We ran r²SCAN+U on rhombohedral Mn2Sn(PO4)3 [R-3c, #167] and found that its Mn-site Vzz is 3.98 ×10²¹ V/m², its (Vxx − Vyy)/Vzz at the Mn site is 0.96, its magnitude of the Mn quadrupole coupling constant is 31.7 MHz, its highest Mn NQR frequency is 8.45 MHz, its Sn-site Vzz is -7.83 ×10²¹ V/m² and its (Vxx − Vyy)/Vzz at the Sn site is 0.88.